| formula | symmetry | functional | result |
|---|---|---|---|
| 1T-platinum diselenide | - | LDA | volume of the unit cell 57.56 Å³; number of atoms in the cell 3; volume per atom 19.19 Å³ |
| HfZrW2Re2 | Imm2, #44 | SevenNet-0 (machine-learned potential) | volume of the unit cell 217.1 Å³; number of formula units Z 2 |
| BaTaNbO6 | Cm, #8 | PBEsol | unit cell volume 278.6 Å³; number of atoms in the cell 18 |
| HfCu | Pm-3m, #221 | PBEsol | unit cell volume (Z = 1) 32.51 Å³ |
| Al5Sb3Se3 | Pmm2, #25 | LDA | unit cell volume (Z = 1) 301.6 Å³ |
| TaVO5 | P21/m | PBEsol | unit cell volume (Z = 2) 180.4 Å³; volume per atom 12.89 Å³ |
| MnCo2Ni12 | C2/m | vdW-DF2 | unit-cell volume 355.7 Å³; number of atoms in the cell 30 |
| NiTi2S4 | P2/m | r2SCAN | volume of the conventional unit cell 456.7 Å³; number of atoms in the cell 28 |
| HfSiC2 | P3m1, #156 | PBEsol | volume of the conventional unit cell 259.6 Å³; number of formula units Z 5; volume per atom 12.98 Å³ |
| RbAlTe2 | C2/c, #15 | r2SCAN+rVV10 | volume of the unit cell (Z = 16) 2365 Å³; volume per atom 36.95 Å³ |
| K2PbI4 | C2/m, #12 | PBEsol | volume of the unit cell 593.1 Å³; number of formula units Z 2; volume per atom 42.36 Å³ |
| KRb3Tl2I6 | C2 | r2SCAN | unit-cell volume 1135 Å³; number of formula units Z 2 |
| LaYRu4 | F-43m, #216 | PBEsol | unit cell volume 427.7 Å³; number of formula units Z 4 |
| Hf2ScRu4In | P2/m, #10 | r2SCAN | cell volume 264.5 Å³; number of atoms in the cell 16 |
| CrTiO5 | Cc, #9 | r2SCAN | unit cell volume (Z = 4) 376.9 Å³ |
| ε-Hf3N2 | - | r2SCAN | conventional cell volume (hexagonal axes) 207.9 Å³; number of atoms in the cell 15 |